Simulation summary

At the r2SCAN level, monoclinic Pd-Ag-Au compound Pd₆AgAu₂ in C2/m shows a permittivity at 633 nm (ε1) of -10 and a permittivity at 633 nm (ε2) of 17. At the r2SCAN level, La2Rh3IrSi4 in P-4m2 shows a permittivity at 633 nm (ε1) of 2.6 and a permittivity at 633 nm (ε2) of 15. According to r2SCAN, orthorhombic Mo-Rh compound Mo₃Rh₅ in Cmmm has a permittivity at 633 nm (ε1) of -13 and a permittivity at 633 nm (ε2) of 45. According to r2SCAN, orthorhombic scandium zinc gallium silicide ScZnGaSi in Pmmm has a permittivity at 633 nm (ε1) of -4.4 and a permittivity at 633 nm (ε2) of 36.